Computed values

## C26H24CoN10O4S4 (space group P-1)
r2SCAN+rVV10 results
electron effective mass m*: 11.00 mₑ

## Cd1 Cl2 Tl2 (space group I4/mmm)
OFR2 results
electron effective mass m*: 0.29 mₑ

## Cs3 F3 Mo1 O3 (space group R3)
r2SCAN results
electron effective mass m*: 3.29 mₑ

## Fe1 Mn4 O8 (space group C2/m)
r2SCAN+U results
electron effective mass m*: 0.93 mₑ

## MnI2 (space group P-3m1)
r2SCAN+U+rVV10 results
electron effective mass m*: 1.20 mₑ

## Al6 Ga1 N8 Sc1 (space group P3m1)
PBEsol results
electron effective mass m*: 1.00 mₑ

## KGa2VO6 (space group C2/c)
r2SCAN results
electron effective mass m*: 2.80 mₑ

## Hf1 O3 Zn1 (space group R-3)
LDA results
electron effective mass m*: 0.41 mₑ

## K4 Sm3 Tb1 Te8 (space group R-3m)
r2SCAN+rVV10 results
electron effective mass m*: 0.52 mₑ

## CdBH5 (space group C2/c), -0.5% biaxial strain in the (001) plane
GLLB-SC results
electron effective mass m*: 0.65 mₑ

## Cl3 F3 Ge1 Si1 (space group C2/m), at 1 GPa
rVV10 results
electron effective mass m*: 0.79 mₑ

## Ga5P4Sb (space group R3m)
r2SCAN results
remark: doubtful: the gap is so narrow that the bands may be inverted
electron effective mass m*: 0.18 mₑ

## ZnGeF4 (space group P-1)
r2SCAN+rVV10 results
electron effective mass m*: 0.74 mₑ

## C32H20Co2N2O8 (space group C2/m)
r2SCAN+rVV10 results
electron effective mass m*: 4.80 mₑ

## Br2 F1 Y2 (space group C2/m)
r2SCAN+rVV10 results
electron effective mass m*: 1.70 mₑ

## F6 Ga1 Tl1 (space group R-3), -1.5% biaxial strain in the (0001) plane
r2SCAN results
electron effective mass m*: 0.56 mₑ